Computed values

Task: estimate the PET-OMat-S+D3(BJ) (machine-learned potential) result for In3GaSe3S (space group Pm).
Answer: cell volume V 218.8 Å³ and number of formula units Z 1

Task: estimate the r2SCAN+D3(BJ) result for Cd3Sn5O8 (space group P4mm).
Answer: cell volume V (16 atoms) 277.7 Å³

Q: What does r2SCAN give for SrCu4Al4 (space group I4/m)?
A: The cell volume V (Z = 2) is 318.6 Å³ and the volume per atom is 17.70 Å³.

Q: What does MACE-MPA-0 (machine-learned potential) give for BaBiSbB2O7 (space group R3)?
A: The cell volume V (hexagonal axes, 36 atoms) is 529.3 Å³.

Task: estimate the r2SCAN result for SrSnC (space group P4/nmm).
Answer: cell volume V (Z = 2) 139.2 Å³ and volume per atom 23.20 Å³

Q: What does PBEsol give for CsBr (space group R3m)?
A: The cell volume V (hexagonal axes, Z = 6) is 556.4 Å³.

Task: estimate the r2SCAN result for LaSc18Hf5N24 (space group I4/mmm).
Answer: cell volume V (96 atoms) 1122 Å³

Task: estimate the SevenNet-l3i5+D3(BJ) (machine-learned potential) result for cubic strontium titanium oxide.
Answer: cell volume V (5 atoms) 60.08 Å³ and volume per atom 12.02 Å³